Computed values

Q: What does HSE06+D3 give for Hg2SbPO4I2 [Pm]?
A: The cell volume per atom is 22.4 Å³/atom.

Task: estimate the r2SCAN+rVV10 result for Ag2 Ba1 Se1 Sn1 Te3 [P1].
Answer: incompressibility 30 GPa

Task: estimate the r2SCAN meta-GGA result for HP2-silicon(IV) sulfide.
Answer: distance to the convex hull 18 meV/atom, cohesive energy 4.27 eV/atom and mass density 2.24 g/cm³
In the lab, SiS2 (Ibam) shows a cohesive energy of 4.21 eV per atom (heats of formation). In the lab, SiS2 (orthorhombic, Ibam) shows a density of 2.04 g/cm³.

Q: What does r2SCAN+U+rVV10 give for CaMnSn2Br8 [P2/m]?
A: The conduction-band effective mass is 1.10 m_0.

Task: estimate the r2SCAN+rVV10 result for C11H17NO9Zn [P1].
Answer: stiffness matrix element C11 22.0 GPa, stiffness matrix element C12 18.8 GPa, stiffness matrix element C13 15.2 GPa, stiffness matrix element C22 38.4 GPa, stiffness matrix element C23 22.0 GPa and stiffness matrix element C33 30.7 GPa

Task: estimate the r2SCAN meta-GGA result for Ta2VB6 [P6/mmm].
Answer: electron occupation of the 5d subshell per tantalum atom 3.9, Ta 5d-band center vs. E_F (occupied states) -5.04 eV, electron occupation of the 3d subshell per vanadium atom 3.9, V 3d-band center vs. E_F (occupied states) -2.78 eV, electron occupation of the 2p subshell per boron atom 2.6 and B 2p-band center vs. E_F (occupied states) -6.49 eV

Q: What does r2SCAN meta-GGA give for Ag3 Rh1 Zn4 [P4/mmm]?
A: The mass density is 9.560 g/cm³, the mean nearest-neighbor separation is 2.668 angstrom, the lattice parameter a is 3.048 angstrom, the cell length c is 12.86 angstrom and the mean distance d_avg of the 12 nearest atoms from the Rh site is 2.733 angstrom.

Q: What does r2SCAN with HSE06 band edges give for F on Se's site in RuAsSe [P21] (site 2a at 0.35 0.88 0.88)?
A: The number of unpaired spins in charge state +1 is 0.00, the number of unpaired spins in charge state 0 is 1 and the number of unpaired spins in charge state -1 is 0.00.

Task: estimate the r2SCAN meta-GGA result for barium yttrium oxide [Pnma].
Answer: dominant Raman mode frequency 398 1/cm, percent of the area under the Raman spectrum due to the strongest band 13, absolute Raman scattering efficiency of the strongest line 26 ×10⁻⁹ per cm per sr, Raman efficiency (total) 210 ×10⁻⁹ per cm per sr and average ion-clamped dielectric constant 4.00

Task: estimate the r2SCAN meta-GGA result for Ag2 Sr3 Zn4 [C2/m] (remark: metallic, and in good metals electrons carry most of the heat).
Answer: Pugh ratio (K/G) 2.96, compressional wave velocity 3.29 km/s, transverse sound velocity 1.59 km/s, average sound velocity 1.79 km/s, Debye temperature θ_D 180 K and κ_L,min 0.41 W/(m·K)

Q: What does r2SCAN+rVV10 give for Ca3YSc3Te8 [R-3m]?
A: The L* value is 62, the colour parameter a* is -9, the colour coordinate b* is 5 and the CIE 1976 a,b chroma is 10.

Q: What does HSE06 hybrid DFT give for Ca1 K2 O8 S2 [R-3m]?
A: The theoretical direct band gap is 7.93 eV and the theoretical electronic band gap E_g with SOC included is 7.93 eV.

Q: What does r2SCAN+rVV10 give for Bi1 O5 Ru1 [P1]?
A: The G is 13.5 GPa, the Young's modulus E is 34.8 GPa, the Poisson's ratio ν is 0.29, the mass density is 5.87 g/cm³, the bulk modulus B is 18.4 GPa and the elastic anisotropy (universal index) is 3.8.

Task: estimate the r2SCAN+U and HSE06 result for Co1 Ge1 Ni1 O4 [Imma].
Answer: static ε_r 9.0

Task: estimate the r2SCAN+U result for Al2 O6 V1 Zn1 [C2/c].
Answer: V–O nearest-neighbor distance 1.74 angstrom, Al–O nearest-neighbor distance 1.75 angstrom and Zn–O nearest-neighbor distance 1.98 angstrom

Task: estimate the r2SCAN meta-GGA result for H6 Ir1 Pb1 Rb1 [P3m1].
Answer: mean net atomic charge of Rb from Bader analysis 0.83 e, mean net atomic charge of Ir from Bader analysis 0.13 e, mean net atomic charge of Pb from Bader analysis 0.98 e and mean net atomic charge of H from Bader analysis -0.32 e

Task: estimate the HSE06+SOC result for Au1 P1 S4 [P-1].
Answer: intrinsic electron or hole concentration at 900 K 1.3e+15 per cm³

Task: estimate the r2SCAN meta-GGA result for Au12 Ca2 Zn5 [R-3m].
Answer: plasma energy 5.16 eV, Fermi velocity v_F (rms) 7.87 ×10⁵ m/s, ρλ 15.4 ×10⁻¹⁶ Ω m², smallest principal plasma frequency 4.91 eV, largest principal plasma frequency 5.65 eV and electrical resistivity times electron mean free path (ρ·λ) for transport along the best axis 13.7 ×10⁻¹⁶ Ω m²

Task: estimate the r2SCAN meta-GGA result for the (111) surface of europium hexaboride [Pm-3m] (terminated by 3 B, with Eu beneath).
Answer: specific surface energy 1.96 J m⁻²

Task: estimate the r2SCAN meta-GGA result for Au1 Cu8 Se6 [R-3].
Answer: ρλ along the worst axis 56.3 ×10⁻¹⁶ Ω m²

Task: estimate the r2SCAN meta-GGA result for Ni1 Pt1 Sc1 Y1 [F-43m].
Answer: Y 4d PDOS at E_F (states/eV/Y atom) 0.54, Sc 3d PDOS at E_F (states/eV/Sc atom) 0.55, Ni 3d PDOS at E_F (states/eV/Ni atom) 0.55 and Pt 5d PDOS at E_F (states/eV/Pt atom) 0.20

Q: What does r2SCAN+rVV10 give for platinic sulfate [C2/m] (temperature: 600 K)?
A: The percentage ratio of third-order to harmonic forces under classical thermal sampling is 18.

Task: estimate the PBEsol, with HSE06's band energies result for rocksaline MgMoN2.
Answer: hole transport lifetime τ_tr 150 fs, μ_p ∥ c (uniaxial crystal) 290 cm2/V·s, μ_p along the axis of maximum hole mobility, from full matrix elements 750 cm2/V·s, magnitude of the thermoelectric power α for hole doping of 10¹⁸ cm⁻³ within that model 340 uV/K, m*_DOS,h (HSE06 bands) 0.47 m_0 and electron mobility perpendicular to the c axis in a tetragonal, trigonal or hexagonal crystal 260 cm2/V·s

Task: estimate the r2SCAN meta-GGA result for a randomly substituted solid solution of Lu0.25Tb0.75VO4 [I4_1/amd].
Answer: mean first-shell distance R for Lu–O pairs 2.34 angstrom and mean first-shell distance R for Tb–O pairs 2.37 angstrom